Simulation summary

When CaLaRu2Si4 in Pm is calculated with r2SCAN, the unit-cell volume is 148.7 Å³, the number of formula units Z is 1 and the volume per atom is 18.59 Å³. When Mo3V2 in Fmmm, No. 69 is calculated with MACE-MPA-0 (machine-learned potential), the volume of the unit cell is 296.5 Å³, the number of atoms in the cell is 20 and the volume per atom is 14.83 Å³. When YGa2Sn2 in Cmcm is calculated with r2SCAN, the volume of the conventional unit cell is 450.6 Å³ and the number of formula units Z is 4. We ran r2SCAN+rVV10 on ZnMn3Te4 in I-42m and found that its volume of the unit cell is 483.2 Å³ and its number of atoms in the cell is 16. We ran PBEsol on LaNaO6Ta2 in Fm-3m, No. 225 and found that its unit cell volume is 508.9 Å³, its number of atoms in the cell is 40 and its volume per atom is 12.72 Å³. We ran MS2 on RbSe2Tb in R-3m, No. 166 and found that its volume of the unit cell (hexagonal axes) is 364.7 Å³ and its number of formula units Z is 3. When MoS2Se2V in P-6m2, No. 187 is calculated with HSE06+D3(BJ), the volume of the conventional unit cell is 105.4 Å³, the number of formula units Z is 1 and the volume per atom is 17.56 Å³. When cubic perovskite strontium zirconate is calculated with PBEsol, the unit cell volume (5 atoms) is 70.15 Å³ and the volume per atom is 14.03 Å³. When cubic Hf3N4 in I-43d is calculated with PBEsol, at 300 K with vibrations, on the crystal relaxed again in that, the cell volume V (28 atoms) is 297.6 Å³. When Al4N12ReW5 in Amm2, No. 38 is calculated with r2SCAN, the cell volume (44 atoms) is 428.1 Å³. When F6MnSn in P-1, No. 2 is calculated with PBEsol, the unit cell volume is 123.5 Å³, the number of atoms in the cell is 8 and the volume per atom is 15.43 Å³. When Cd2Ge2AsP3 in C2 is calculated with r2SCAN, the conventional cell volume (16 atoms) is 369.9 Å³. When Mn5Si2 in P41212 is calculated with r2SCAN, the cell volume is 716.2 Å³ and the number of formula units Z is 8. We ran r2SCAN on SiV2 in Pnma, No. 62 and found that its unit cell volume (12 atoms) is 154.8 Å³. When O2PdZn in R-3m, No. 166 is calculated with MACE-MPA-0 (machine-learned potential), the conventional cell volume (hexagonal axes, 12 atoms) is 146.3 Å³ and the volume per atom is 12.19 Å³. When Rb2TcBr5Cl in I4mm is calculated with r2SCAN+rVV10, the cell volume V (18 atoms) is 551.3 Å³.